{"formula": "Cu2OsTeTi8", "sg": "C2/m", "case": "element: Cu", "xc": "r2SCAN+rVV10, harmonic", "square root of the one-axis MSD of copper atoms at 298 K calculated with the r²SCAN functional [Å]": 0.108}